First-principles data

r2SCAN meta-GGA gives NaLi3Th2Se6 (C2/m) a me* of 0.84 m0.
r2SCAN meta-GGA predicts that AgZr(BO3)2 (C2/c) has a me* of 6.10 m0.
DFT (PBEsol) predicts that CsHgAlP2 (C2/m) has a me* of 0.22 m0.
HSE06 with spin-orbit coupling where it matters, over all directions predicts that SrGa₂O₄ (P2₁/c, monoclinic) has a me* of 0.39 m0.
r2SCAN meta-GGA gives Ta2O5 (C2) a me* of 1.20 m0.
DFT-LDA gives K₄Cu₂AsSb (Amm2, orthorhombic) (-2% strain applied along the [100] axis) a me* of 0.24 m0.
r2SCAN+rVV10 predicts that C₂₂H₄₂Si₂ (P1̄, triclinic) has a me* of 6.40 m0.
TASK predicts that LaAlSeS (Pm, monoclinic) has a me* of 0.48 m0.
r2SCAN+rVV10 predicts that PuSe2IBr (P-1) has a me* of 42.00 m0.
DFT-LDA predicts that Rb₂InGaS₄ (P2/m, monoclinic) has a me* of 0.21 m0.
r2SCAN meta-GGA predicts that ZnAc₂O₄ (I4/mmm, tetragonal) has a me* of 0.49 m0.
DFT (PBEsol) predicts that Li₂MgHfSe₄ (P2/m, monoclinic) (remark: doubtful) has a me* of 0.35 m0.